Task: estimate the r2SCAN with HSE06 band edges result for a N vacancy (V(N)) in pyrite-type platinum dinitride (μ_i fixed by the host's decomposition phases) (remark: further charges may be stable).
Answer: formation energy with Fermi level in mid gap 2.64 eV